Calculated properties

Calculations on ordered In$_{0.25}$Ga$_{0.75}$P [P$\bar{4}$m2] with rSCAN yield a harmonic average of the effective mass of holes over crystal directions of 0.233 mₑ. Calculations on CaNi$_2$ [P6$_3$/mmc] with GGA-PBE yield a D$_{calc}$ of 5.58 g/cm3, an energy relative to the most stable decomposition products of 22 meV atom⁻¹, an atomization energy per atom of 3.98 eV per atom and a DOS at the Fermi level of 0.81 per eV per atom. Calculations on InMo$_6$S$_8$ [R$\bar{3}$] with r2SCAN meta-GGA yield a net spin moment of 0.00 μ_B/atom. Calculations on EuSO$_4$ [Pnma] with r2SCAN meta-GGA yield a D$_{calc}$ of 5.36 g/cm3, an energy relative to the most stable decomposition products of -60 meV atom⁻¹ and an atomization energy per atom of 5.08 eV per atom. In experiments on it, the density is 5.38 g/cm³ (BaSO4 type, X-ray diffraction). With HSE06 hybrid DFT, we obtain for MgSnS2 [I41/amd] a theoretical smallest direct gap of 0.62 eV. Calculations on MgSiO$_2$(OH)$_2$ [Pm] with r²SCAN+D3 yield a volume per atom of 7.1 Å³ per atom. Calculations on ε-Ti2N [P42/mnm] (+3.6% biaxial strain in the (001) plane) with GGA-PBEsol yield a room-temperature resistivity of 29.1 uOhm cm. Calculations on Na$_2$HgS$_2$ [Pnnm] with HSE06 hybrid DFT yield a theoretical smallest direct gap of 2.85 eV.